First-principles data

* W2MoSe2S4 (P-6m2), Sm on W's site: r2SCAN+rVV10 with HSE06 band edges (remark: further charges may be stable) E_ZPL (electron capture, initial charge 0) 1.20 eV, relaxation energy for electron capture in charge state 0 0.05 eV, free-to-bound emission peak (radiative electron capture, initial q = 0) 1.15 eV, emission linewidth at 300 K for electron capture by the 0 charge state 0.12 eV
* 3C-CSi, Be substituting for Si: r2SCAN with HSE06 band edges (remark: further charges may be stable) ZPL for capture of a valence-band hole (initial charge state -2) 1.44 eV, lattice relaxation energy for hole capture by the -2 charge state 0.30 eV, mean phonon energy of the q → q + 1 hole-capture transition with q = -2 55 meV, lower bound on the Huang–Rhys factor S for hole capture in charge state -2 5.4, classical barrier ΔE_b for non-radiative hole capture in the -2 charge state 1.10 eV, E_em (radiative h⁺ capture, initial charge -2) 1.14 eV
* NaTa3O8 (Ibam), Ta on Na's site: r2SCAN with HSE06 band edges (remark: further charges may be stable) ZPL for capture of a valence-band hole (initial charge state +3) 3.50 eV, lattice relaxation energy for hole capture by the +3 charge state 1.08 eV, mean phonon energy of the q → q + 1 hole-capture transition with q = +3 63 meV, lower bound on the Huang–Rhys factor S for hole capture in charge state +3 17.0, classical barrier ΔE_b for non-radiative hole capture in the +3 charge state 1.37 eV, E_em (radiative h⁺ capture, initial charge +3) 2.43 eV
* AlBa2NbO6 (Fm-3m, No. 225), Al-on-Nb antisite defect: r2SCAN with HSE06 band edges E_ZPL (electron capture, initial charge -1) 3.18 eV, relaxation energy for electron capture in charge state -1 0.89 eV, mean phonon energy E_ph for capture of an electron by the -1 charge state 59 meV, lower bound on the Huang–Rhys factor S for electron capture in charge state -1 15.1, classical electron capture barrier for charge state -1 1.47 eV, free-to-bound emission peak (radiative electron capture, initial q = -1) 2.29 eV
* La2O9W2 (P-1, No. 2), C substituting for O, site 2i at 0.49 0.15 0.72: r2SCAN with HSE06 band edges (remark: further charges may be stable) ZPL for capture of a valence-band hole (initial charge state +2) 2.41 eV, lattice relaxation energy for hole capture by the +2 charge state 1.71 eV
* 2H-WS2 (P63/mmc), interstitial Al: r2SCAN+rVV10 with HSE06 band edges (remark: further charges may be stable) E_ZPL (electron capture, initial charge +2) 1.18 eV, relaxation energy for electron capture in charge state +2 0.02 eV, free-to-bound emission peak (radiative electron capture, initial q = +2) 1.15 eV, emission linewidth at 300 K for electron capture by the +2 charge state 0.08 eV
* CaS4Y2 (Pnma, No. 62), Mg substituting for Y, site 4c at 0.39 0.25 0.92: r2SCAN with HSE06 band edges (remark: further charges may be stable) E_ZPL (electron capture, initial charge 0) 2.14 eV, relaxation energy for electron capture in charge state 0 0.82 eV, mean phonon energy E_ph for capture of an electron by the 0 charge state 27 meV, lower bound on the Huang–Rhys factor S for electron capture in charge state 0 29.9, classical electron capture barrier for charge state 0 0.53 eV, free-to-bound emission peak (radiative electron capture, initial q = 0) 1.31 eV
* ordered AgInTe1.5S0.5 (C2, No. 5), In-on-Ag antisite defect: r2SCAN+rVV10 with HSE06 band edges (remark: further charges may be stable) ZPL for capture of a valence-band hole (initial charge state 0) 0.80 eV, lattice relaxation energy for hole capture by the 0 charge state 0.29 eV, mean phonon energy of the q → q + 1 hole-capture transition with q = 0 14 meV, classical barrier ΔE_b for non-radiative hole capture in the 0 charge state 0.22 eV, E_em (radiative h⁺ capture, initial charge 0) 0.51 eV, PL FWHM (300 K, hole capture, initial charge 0) 0.29 eV
* ordered ZnSe0.25S0.75 (P-43m, No. 215), interstitial Se: HSE E_ZPL (electron capture, initial charge +1) 2.49 eV, relaxation energy for electron capture in charge state +1 0.43 eV, mean phonon energy E_ph for capture of an electron by the +1 charge state 30 meV, lower bound on the Huang–Rhys factor S for electron capture in charge state +1 14.1, classical electron capture barrier for charge state +1 2.48 eV, free-to-bound emission peak (radiative electron capture, initial q = +1) 2.06 eV
* Ag2BeSe4Sn (I-4, No. 82), Sn vacancy: r2SCAN+rVV10 with HSE06 band edges E_ZPL (electron capture, initial charge +1) 0.98 eV, relaxation energy for electron capture in charge state +1 0.35 eV, mean phonon energy E_ph for capture of an electron by the +1 charge state 24 meV, classical electron capture barrier for charge state +1 0.28 eV, free-to-bound emission peak (radiative electron capture, initial q = +1) 0.63 eV, emission linewidth at 300 K for electron capture by the +1 charge state 0.33 eV
* h-InO3Y, Mg substituting for Y, site 2a at 0 0 0: r2SCAN with HSE06 band edges E_ZPL (electron capture, initial charge 0) 2.39 eV, relaxation energy for electron capture in charge state 0 0.95 eV, mean phonon energy E_ph for capture of an electron by the 0 charge state 47 meV, lower bound on the Huang–Rhys factor S for electron capture in charge state 0 19.9, classical electron capture barrier for charge state 0 0.55 eV, free-to-bound emission peak (radiative electron capture, initial q = 0) 1.45 eV
* Sr2GaTaO6 (I4/m), Ga on Ta's site: r2SCAN with HSE06 band edges E_ZPL (electron capture, initial charge -1) 4.44 eV, relaxation energy for electron capture in charge state -1 1.01 eV, mean phonon energy E_ph for capture of an electron by the -1 charge state 53 meV, lower bound on the Huang–Rhys factor S for electron capture in charge state -1 19.2, classical electron capture barrier for charge state -1 2.89 eV, free-to-bound emission peak (radiative electron capture, initial q = -1) 3.43 eV
* rutile SnO2 (P42/mnm), Mo on Sn's site: r2SCAN with HSE06 band edges (remark: further charges may be stable) ZPL for capture of a valence-band hole (initial charge state +1) 1.43 eV, lattice relaxation energy for hole capture by the +1 charge state 0.77 eV, mean phonon energy of the q → q + 1 hole-capture transition with q = +1 75 meV, lower bound on the Huang–Rhys factor S for hole capture in charge state +1 10.3, classical barrier ΔE_b for non-radiative hole capture in the +1 charge state 0.14 eV, E_em (radiative h⁺ capture, initial charge +1) 0.66 eV
* ordered Mg0.25Zn0.75O (Pmn21, No. 31), Li substituting for Zn, site 4b at 0.25 0.33 0.5: r2SCAN with HSE06 band edges (remark: further charges may be stable) E_ZPL (electron capture, initial charge 0) 2.40 eV, relaxation energy for electron capture in charge state 0 0.69 eV, mean phonon energy E_ph for capture of an electron by the 0 charge state 50 meV, lower bound on the Huang–Rhys factor S for electron capture in charge state 0 13.7, classical electron capture barrier for charge state 0 1.05 eV, free-to-bound emission peak (radiative electron capture, initial q = 0) 1.70 eV
* α-quartz O2Si, interstitial Pt: r2SCAN with HSE06 band edges (remark: further charges may be stable) E_ZPL (electron capture, initial charge +1) 4.29 eV, relaxation energy for electron capture in charge state +1 1.44 eV, free-to-bound emission peak (radiative electron capture, initial q = +1) 2.85 eV, emission linewidth at 300 K for electron capture by the +1 charge state 0.79 eV
* Mg2PN3 (Cmc21), S on N's site, site 8b at 0.14 0.2 0.55: r2SCAN with HSE06 band edges ZPL for capture of a valence-band hole (initial charge state -1) 2.97 eV, lattice relaxation energy for hole capture by the -1 charge state 1.31 eV, mean phonon energy of the q → q + 1 hole-capture transition with q = -1 73 meV, lower bound on the Huang–Rhys factor S for hole capture in charge state -1 17.9, classical barrier ΔE_b for non-radiative hole capture in the -1 charge state 0.53 eV, E_em (radiative h⁺ capture, initial charge -1) 1.66 eV